r2SCAN+rVV10 gives C15H13Cl2NO2 [P-1] a calculated E_gap of 3.24 eV. r²SCAN predicts that MgWO4 (magnesium wolframate) [P2/c] has an elastic stiffness C44 of 41.8 GPa, an elastic stiffness C55 of 42.4 GPa, an elastic stiffness C66 of 62.7 GPa, an elastic stiffness C15 of 1.1 GPa, an elastic stiffness C25 of 0.8 GPa and an elastic stiffness C35 of 17.5 GPa.